LaIrGe2Si (I4mm) was studied in PBEsol (remark: without LO-TO splitting), where its highest-frequency Γ mode without LO–TO splitting equals 384 cm-1.

Within MACE-MPA-0 (machine-learned potential), La6Pb3O2 (I4/mmm) is found to have a volume of 29.9 Å^3/atom.

Interstitial H in CaAl2Si2-type BaMg₂As₂ (P3̄m1) was studied in r²SCAN+rVV10 with HSE06 band edges, where its (+1/-1) defect level above the top of the valence band equals 0.73 eV and its (+1/-1) defect level below the bottom of the conduction band equals 0.94 eV.

A Ta vacancy in monoclinic Sr₂NdTaO₆ (P2₁/c) was studied in HSE06 (remark: 4f levels left out), where its (-3/-5) defect level above the top of the valence band equals 2.40 eV and its (-3/-5) defect level below the bottom of the conduction band equals 2.88 eV.

Within r2SCAN, orthorhombic PdPt₁₄Zn (Amm2) is found to have an electronic density of states at the Fermi level N(EF) of 1.54 per eV per atom.

Within r2SCAN, orthorhombic Rb₂PtClF₃ (Amm2) is found to have an absolute value of eQV_zz/h at the chlorine nucleus of 41.9 MHz and a max. NQR freq. (Cl) of 20.9 MHz.

orthorhombic PbHoCuSe₃ (Pnma) was studied in r2SCAN, where its rigidity modulus equals 26.1 GPa, its elastic modulus equals 67.1 GPa, its Poisson's ratio σ equals 0.29, its calculated density equals 7.72 g/cm³, its bulk modulus B equals 52.4 GPa and its AU equals 0.62. Experiment gives PbHoCuSe3 (orthorhombic) a density of 7.827 g/cm³ (X-ray).

Within r²SCAN+rVV10 shifted to the HSE06 gap, SrCaS2 (P4/mmm) is found to have a refractive index extrapolated to infinite wavelength of 2.11, an ε∞ of 4.44, a refractive index at a wavelength of 589 nm of 2.19, a Δn (long-wavelength limit) of 0.001, an optical birefringence at 589 nm of 0.001 and a Vd of 19.

Fe2OF3 (Amm2) was studied in r²SCAN+U and HSE06 (remark: signs depend on the cell's orientation), where its e15 equals -0.75 C/m2, its e24 equals -0.02 C/m2, its e31 equals -0.52 C/m2, its e32 equals 0.10 C/m2 and its e33 equals 0.18 C/m2.

Within HSE06, Sr3CaCu2O6 (Cm) is found to have a calculated band-gap energy of 3.12 eV.

monoclinic Sr₃Ni₂Ge₄ (C2/m) was studied in r2SCAN (remark: metallic, and in good metals electrons carry most of the heat), where its Pugh ratio (K/G) equals 1.65, its longitudinal elastic wave velocity (vl) equals 4.62 km s⁻¹, its shear-wave speed cs equals 2.67 km s⁻¹, its average acoustic velocity equals 2.97 km s⁻¹, its Debye temp. equals 310 K and its lower limit of lattice thermal conductivity equals 0.68 W/m·K.

Within HSE06, monoclinic SnGe₂S₆ (C2/c) is found to have a calculated band-gap energy of 2.81 eV.

Within HSE06, a Mo antisite on the In site in tetragonal In₂MoO₆ (P4₂/mnm) is found to have a (+3/+2) defect level above the top of the valence band of 1.96 eV and a (+3/+2) defect level below the bottom of the conduction band of 0.35 eV.

Within r²SCAN+rVV10, Fm-3m Rb2Te(111) on R-3m B6O(10-11) is found to have an interface separation energy of 0.877 J m⁻², a shortest distance across the interface of 2.30 Å and an interface dipole of -3.05 eV.

Within r²SCAN+rVV10, PtTeS on PtSeTe (remark: unreliable, as it has next to no gap) is found to have an interlayer binding energy of 16.35 meV/Å^2, an interlayer distance of 3.387 Å and an interface dipole of 0.568 eV.

monoclinic La₄Ag₂N (C2/m) was studied in r2SCAN, where its magnetic moment equals 0.14 μB/atom.

Within r2SCAN, orthorhombic LiRa₃Zr₅Ta₃O₂₁ (Cmc2₁) is found to have a volume of 14.3 Å^3/atom.

N on Se's site in Sc2GeSe4 (Fd-3m) (in the growth that favours it most) was studied in r²SCAN+rVV10 with HSE06 band edges, where its E_f(q = 0, EF = E_VBM) equals 1.78 eV and its E_f(q = -1, EF = E_VBM) equals 1.80 eV.

RbKAgSb (P21/m) was studied in r²SCAN+rVV10, where its convex hull distance ΔE_hull equals 0.0 meV/atom, its E_coh equals 2.40 eV per atom, its calculated density equals 4.20 g/cm³ and its ΔHf (incl. SOC) equals -0.474 eV per atom.

orthorhombic MnCmGe₂O₇ (Cmme) was studied in HSE06, where its max abs(mCm) within atomic spheres equals 6.51 μ_B and its magnitude of the largest Mn magnetic moment within atomic spheres equals 3.33 μ_B.

Within r²SCAN+U, tetragonal Sr₂FeSnO₆ (P4/mmm) is found to have a saturation magnetic polarisation Js of 0.37 T and a spin polarization at EF of 100 %.

Within r2SCAN, tetragonal BaLa₄In₅ (P4/mmm) is found to have an ε1 at 633 nm of -4.4 and an absorptive part ε2 of the complex permittivity for 633 nm light of 22.

Within derived from DFT (r²SCAN), orthorhombic Rb₂AgO(NO₃) (Pmm2) is found to have an Eg (r2SCAN starting point of G0W0) of 0.49 eV.

Within r²SCAN+rVV10 shifted to the HSE06 gap, rhombohedral RbCuCl₂ (R3̄m) is found to have a n⊥c (λ = 589 nm) of 1.49 and a refractive index along the c axis at 589 nm of 1.57.